Simulation summary

| Crystal | Space group | Method | Conventional cell volume [Å³] | Number of atoms in the cell | Volume per atom [Å³] |
|---|---|---|---|---|---|
| As2B2GaSb | P3m1 | DFT (PBEsol) | 107.4 | 6 | 17.90 |
| C2InSc4Sn | P-6m2 | r2SCAN-L | 146.7 | 8 | 18.34 |